DFT results

compound	symmetry	theory	DMFT mass enhancement	DMFT-calculated electronic heat capacity coefficient per f.u. [mJ/(mol K²)]	instantaneous local moment (DFT+DMFT) [Bohr magnetons]	long-time local moment from DMFT [Bohr magnetons]	gap in the paramagnetic DMFT spectral function [eV]
GaTi8N4	I4/m	r²SCAN+DMFT at 600 K, paramagnetic	1.16	19.0	1.54	0.08	0.0
HfTiN	Cmmm	PBEsol+DMFT at 600 K, paramagnetic	1.10	3.8	1.537	0.11	0.0